## Ag2Au5Zn3 [C2/c]
r²SCAN results
Ag 4d orbital occupancy per atom: 9.9
EF-referenced center of mass of the occupied Ag 4d partial DOS: -4.64 eV
Au 5d orbital occupancy per atom: 9.8
EF-referenced center of mass of the occupied Au 5d partial DOS: -4.69 eV
Zn 3d orbital occupancy per atom: 10
EF-referenced center of mass of the occupied Zn 3d partial DOS: -7.63 eV

## La2IrSi2 [C2/m]
r²SCAN results
La 5d orbital occupancy per atom: 2.1
EF-referenced center of mass of the occupied La 5d partial DOS: -2.39 eV
La 4f orbital occupancy per atom: 0.2
EF-referenced center of mass of the occupied La 4f partial DOS: -1.70 eV
Ir 5d orbital occupancy per atom: 8.0
EF-referenced center of mass of the occupied Ir 5d partial DOS: -2.78 eV

## CaMn(SO4)2 [P-3m1]
r2SCAN+U results
Mn 3d orbital occupancy per atom: 5.1
manganese 3d band centre (filled states only, valence band top at zero): -1.74 eV
S 3p orbital occupancy per atom: 1.2
sulfur 3p band centre (filled states only, valence band top at zero): -6.85 eV
O 2p orbital occupancy per atom: 5.0
oxygen 2p band centre (filled states only, valence band top at zero): -3.61 eV

## Tl4PbU3O12 [Im-3m]
r²SCAN results
O 2p orbital occupancy per atom: 4.6
oxygen 2p band centre (filled states only, valence band top at zero): -2.37 eV

## Rh3B2 [R-3c]
r²SCAN results
Rh 4d orbital occupancy per atom: 8.2
EF-referenced center of mass of the occupied Rh 4d partial DOS: -2.92 eV
B 2p orbital occupancy per atom: 2.3
EF-referenced center of mass of the occupied B 2p partial DOS: -4.66 eV

## RbZn(HSeO3)2Cl [P2/c]
r²SCAN results
Rb 4p orbital occupancy per atom: 6.0
rubidium 4p band centre (filled states only, valence band top at zero): -8.30 eV
Zn 3d orbital occupancy per atom: 10
zinc 3d band centre (filled states only, valence band top at zero): -4.16 eV
H 1s orbital occupancy per atom: 0.4
hydrogen 1s band centre (filled states only, valence band top at zero): -6.68 eV

## Zr4IrAl [I422]
r²SCAN results
Zr 4d orbital occupancy per atom: 3.0
EF-referenced center of mass of the occupied Zr 4d partial DOS: -1.44 eV
Ir 5d orbital occupancy per atom: 8.0
EF-referenced center of mass of the occupied Ir 5d partial DOS: -3.21 eV
Al 3p orbital occupancy per atom: 2.4
EF-referenced center of mass of the occupied Al 3p partial DOS: -2.29 eV

## MnRuAl12 [Amm2]
r²SCAN results
Mn 3d orbital occupancy per atom: 6.2
EF-referenced center of mass of the occupied Mn 3d partial DOS: -1.78 eV
Ru 4d orbital occupancy per atom: 7.7
EF-referenced center of mass of the occupied Ru 4d partial DOS: -3.23 eV
Al 3p orbital occupancy per atom: 2.1
EF-referenced center of mass of the occupied Al 3p partial DOS: -4.36 eV

## Y7InSe5 [Cmcm]
r2SCAN+rVV10 results
Y 4d orbital occupancy per atom: 2.1
EF-referenced center of mass of the occupied Y 4d partial DOS: -2.97 eV
In 5s orbital occupancy per atom: 1.2
EF-referenced center of mass of the occupied In 5s partial DOS: -5.68 eV
In 5p orbital occupancy per atom: 2.6
EF-referenced center of mass of the occupied In 5p partial DOS: -1.66 eV

## CaPtGeO6 [P-31c]
r²SCAN results
Pt 5d orbital occupancy per atom: 7.2
platinum 5d band centre (filled states only, valence band top at zero): -4.78 eV
Ge 4s orbital occupancy per atom: 0.6
germanium 4s band centre (filled states only, valence band top at zero): -7.35 eV
Ge 4p orbital occupancy per atom: 0.9
germanium 4p band centre (filled states only, valence band top at zero): -4.79 eV

## Ti2MnAl3 [P6_3/mmc]
r²SCAN results
Ti 3d orbital occupancy per atom: 2.9
EF-referenced center of mass of the occupied Ti 3d partial DOS: -1.21 eV
Mn 3d orbital occupancy per atom: 5.7
EF-referenced center of mass of the occupied Mn 3d partial DOS: -2.51 eV
Al 3p orbital occupancy per atom: 2.6
EF-referenced center of mass of the occupied Al 3p partial DOS: -3.33 eV

## NaSeO2Cl [P2_1/m]
r²SCAN results
Se 4p orbital occupancy per atom: 2.1
selenium 4p band centre (filled states only, valence band top at zero): -5.01 eV
Cl 3p orbital occupancy per atom: 5.7
chlorine 3p band centre (filled states only, valence band top at zero): -0.50 eV
O 2p orbital occupancy per atom: 4.7
oxygen 2p band centre (filled states only, valence band top at zero): -3.04 eV

## RhIrSb6 [C2/m]
r2SCAN+rVV10 results
Sb 5p orbital occupancy per atom: 3.2
EF-referenced center of mass of the occupied Sb 5p partial DOS: -3.70 eV

## Cs3NaMn2Cl9 [P-3m1]
r2SCAN+U+rVV10 results
Cs 5p orbital occupancy per atom: 6.0
EF-referenced center of mass of the occupied Cs 5p partial DOS: -6.58 eV
Mn 3d orbital occupancy per atom: 5.1
EF-referenced center of mass of the occupied Mn 3d partial DOS: -3.65 eV
Cl 3p orbital occupancy per atom: 5.7
EF-referenced center of mass of the occupied Cl 3p partial DOS: -2.17 eV

## YMg5Pt6 [P2/m]
r²SCAN results
Y 4d orbital occupancy per atom: 2.4
EF-referenced center of mass of the occupied Y 4d partial DOS: -3.44 eV
Pt 5d orbital occupancy per atom: 9.3
EF-referenced center of mass of the occupied Pt 5d partial DOS: -3.43 eV

## SnWF6 [C2/c]
r2SCAN+U results
Sn 5s orbital occupancy per atom: 1.8
tin 5s band centre (filled states only, valence band top at zero): -3.95 eV
Sn 5p orbital occupancy per atom: 0.7
tin 5p band centre (filled states only, valence band top at zero): -5.05 eV
W 5d orbital occupancy per atom: 3.3
tungsten 5d band centre (filled states only, valence band top at zero): -4.07 eV

## KCoTaSe3 [P2_1/m]
r²SCAN results
K 3p orbital occupancy per atom: 6.0
EF-referenced center of mass of the occupied K 3p partial DOS: -15.17 eV
Co 3d orbital occupancy per atom: 7.8
EF-referenced center of mass of the occupied Co 3d partial DOS: -2.34 eV
Ta 5d orbital occupancy per atom: 3.8
Se 4p orbital occupancy per atom: 4.7

## Ti4Nb2C3P3 [C2/c]
r²SCAN results
Ti 3d orbital occupancy per atom: 2.8
EF-referenced center of mass of the occupied Ti 3d partial DOS: -2.73 eV
Nb 4d orbital occupancy per atom: 4.1
C 2p orbital occupancy per atom: 3.3
EF-referenced center of mass of the occupied C 2p partial DOS: -3.60 eV
P 3p orbital occupancy per atom: 3.7

## Ti2Se [Pnma]
r²SCAN results
Ti 3d orbital occupancy per atom: 3.1
EF-referenced center of mass of the occupied Ti 3d partial DOS: -1.73 eV
Se 4p orbital occupancy per atom: 4.5
EF-referenced center of mass of the occupied Se 4p partial DOS: -5.80 eV

## Ba2Au3Zn4In [P-4m2]
r²SCAN results
In 5s orbital occupancy per atom: 1.6
EF-referenced center of mass of the occupied In 5s partial DOS: -5.40 eV
In 5p orbital occupancy per atom: 3.1
EF-referenced center of mass of the occupied In 5p partial DOS: -2.45 eV

## HfNbGa6 [P4/mmm]
r²SCAN results
Ga 4p orbital occupancy per atom: 2.0
EF-referenced center of mass of the occupied Ga 4p partial DOS: -4.09 eV

## CuIr2O6 [P321]
r2SCAN+U results
Cu 3d orbital occupancy per atom: 9.1
EF-referenced center of mass of the occupied Cu 3d partial DOS: -4.67 eV
Ir 5d orbital occupancy per atom: 6.5
EF-referenced center of mass of the occupied Ir 5d partial DOS: -4.16 eV
O 2p orbital occupancy per atom: 4.9
EF-referenced center of mass of the occupied O 2p partial DOS: -4.70 eV

## BaCaAg [P2_1/c]
r²SCAN results
Ba 5p orbital occupancy per atom: 6.0
EF-referenced center of mass of the occupied Ba 5p partial DOS: -14.44 eV
Ag 4d orbital occupancy per atom: 9.9
EF-referenced center of mass of the occupied Ag 4d partial DOS: -5.00 eV

## Pd5AuP [P4/mmm]
r²SCAN results
Pd 4d orbital occupancy per atom: 9.3
EF-referenced center of mass of the occupied Pd 4d partial DOS: -2.82 eV
Au 5d orbital occupancy per atom: 9.7
EF-referenced center of mass of the occupied Au 5d partial DOS: -3.98 eV
P 3p orbital occupancy per atom: 3.3
EF-referenced center of mass of the occupied P 3p partial DOS: -5.61 eV

## BaLa4 [I4/mmm]
r²SCAN results
Ba 5p orbital occupancy per atom: 6.0
EF-referenced center of mass of the occupied Ba 5p partial DOS: -14.47 eV
La 5d orbital occupancy per atom: 2.3
EF-referenced center of mass of the occupied La 5d partial DOS: -0.96 eV
La 4f orbital occupancy per atom: 0.1
EF-referenced center of mass of the occupied La 4f partial DOS: -0.72 eV

## Ba2Ag5Sn3 [Ibam]
r²SCAN results
Ba 5p orbital occupancy per atom: 6.0
EF-referenced center of mass of the occupied Ba 5p partial DOS: -13.70 eV
Ag 4d orbital occupancy per atom: 9.8
EF-referenced center of mass of the occupied Ag 4d partial DOS: -4.85 eV
Sn 5s orbital occupancy per atom: 1.7
EF-referenced center of mass of the occupied Sn 5s partial DOS: -7.20 eV

## Cs4IrO4 [C2/m]
r²SCAN results
Cs 5p orbital occupancy per atom: 5.9
cesium 5p band centre (filled states only, valence band top at zero): -9.20 eV
Ir 5d orbital occupancy per atom: 6.7
iridium 5d band centre (filled states only, valence band top at zero): -3.74 eV
O 2p orbital occupancy per atom: 5.1
oxygen 2p band centre (filled states only, valence band top at zero): -2.89 eV

## Ca2PdAu3Ga4 [P-4m2]
r²SCAN results
Ga 4p orbital occupancy per atom: 2.5
EF-referenced center of mass of the occupied Ga 4p partial DOS: -3.18 eV

## Ba2AuSn [P4/mmm]
r²SCAN results
Sn 5p orbital occupancy per atom: 3.6
EF-referenced center of mass of the occupied Sn 5p partial DOS: -1.27 eV

## Hf3NiIr2ZnGa2 [Amm2]
r²SCAN results
Hf 5d orbital occupancy per atom: 3.1
EF-referenced center of mass of the occupied Hf 5d partial DOS: -2.85 eV
Ni 3d orbital occupancy per atom: 8.9
EF-referenced center of mass of the occupied Ni 3d partial DOS: -1.96 eV
Ir 5d orbital occupancy per atom: 8.0
EF-referenced center of mass of the occupied Ir 5d partial DOS: -3.31 eV

## La6RhIn3 [Pnnm]
r²SCAN results
In 5s orbital occupancy per atom: 1.2
EF-referenced center of mass of the occupied In 5s partial DOS: -5.19 eV
In 5p orbital occupancy per atom: 2.1
EF-referenced center of mass of the occupied In 5p partial DOS: -1.17 eV

## Sc4Cu3Ga [R-3m]
r²SCAN results
Sc 3d orbital occupancy per atom: 1.9
EF-referenced center of mass of the occupied Sc 3d partial DOS: -1.92 eV
Cu 3d orbital occupancy per atom: 9.7
EF-referenced center of mass of the occupied Cu 3d partial DOS: -3.33 eV
Ga 4s orbital occupancy per atom: 1.3
EF-referenced center of mass of the occupied Ga 4s partial DOS: -6.64 eV